Calculated properties

GeC (germanium carbide) [R-3m, rhombohedral] | r²SCAN | volume of the conventional unit cell (hexagonal axes, Z = 6): 147.7 Å³
Ga2AsBi [R3m, rhombohedral] | PET-OMat-S (machine-learned potential) | volume of the conventional unit cell (hexagonal axes): 344.2 Å³ | number of formula units Z: 3 | volume per atom: 28.68 Å³